DFT results

| Compound | Symmetry | Theory | Result |
|---|---|---|---|
| Na2LiAgCl4 | Imma, no. 74 | DFT-r2SCAN | principal component of the electric field gradient at the lithium site 0.011 ×10²¹ V/m²; lithium electric field gradient (EFG) asymmetry parameter 0.59; size of the Li NMR quadrupolar coupling C_Q 0.010 MHz; frequency of the uppermost Li NQR line 0.005 MHz; principal component of the electric field gradient at the silver site -1.05 ×10²¹ V/m²; silver electric field gradient (EFG) asymmetry parameter 0.85 |
| In3Se2 | Fdd2 | r2SCAN+rVV10 | principal component of the electric field gradient at the selenium site -4.19 ×10²¹ V/m²; selenium electric field gradient (EFG) asymmetry parameter 0.46 |
| CsTi2Cl7 | P2/c, no. 13 | r2SCAN+U+rVV10 | principal component of the electric field gradient at the cesium site -1.90 ×10²¹ V/m²; cesium electric field gradient (EFG) asymmetry parameter 0.71; size of the Cs NMR quadrupolar coupling C_Q 0.157 MHz; frequency of the uppermost Cs NQR line 0.032 MHz; principal component of the electric field gradient at the titanium site 5.56 ×10²¹ V/m²; titanium electric field gradient (EFG) asymmetry parameter 0.07 |
| Zn2GeSiP4 | I-4, no. 82 | DFT-r2SCAN | principal component of the electric field gradient at the phosphorus site -6.38 ×10²¹ V/m²; phosphorus electric field gradient (EFG) asymmetry parameter 0.93 |